bixbyite indium oxide, C(O)–C(O) pair | r2SCAN (remark: C_O–C_O(+6) may not be converged; a level of C_O–C_O may be missing) | metastable charge-state transition level (7+/6+) referenced to the VBM: -0.74 eV | metastable charge-state transition level (6+/5+) referenced to the VBM: -0.02 eV
zircon-type ZrSiO4, F(O)–N(O) pair | HSE06 | metastable charge-state transition level (4+/3+) referenced to the VBM: 0.55 eV | metastable charge-state transition level (4+/3+) under the CBM: 5.90 eV | metastable charge-state transition level (3+/2+) referenced to the VBM: 0.83 eV | metastable charge-state transition level (3+/2+) under the CBM: 5.62 eV | metastable charge-state transition level (0/1-) referenced to the VBM: 6.06 eV | metastable charge-state transition level (0/1-) under the CBM: 0.39 eV
monoclinic zirconia in #14, Al(Zr)–Cl(O) pair | HSE06 | metastable charge-state transition level (3+/2+) referenced to the VBM: 0.28 eV | metastable charge-state transition level (3+/2+) under the CBM: 4.92 eV | metastable charge-state transition level (2+/1+) referenced to the VBM: 0.73 eV | metastable charge-state transition level (2+/1+) under the CBM: 4.48 eV | metastable charge-state transition level (1+/0) referenced to the VBM: 0.55 eV | metastable charge-state transition level (1+/0) under the CBM: 4.65 eV
zinc-blende Si0.5Ge0.5 in #216, V(Ge)–F(i) pair, chemically ordered alloy | HSE06 (remark: v_Ge–F_i(+1) can rearrange into a lower defect; v_Ge–F_i(0) can rearrange into a lower defect; v_Ge–F_i can rearrange into a lower defect) | metastable charge-state transition level (1+/0) referenced to the VBM: 0.15 eV | metastable charge-state transition level (1+/0) under the CBM: 0.94 eV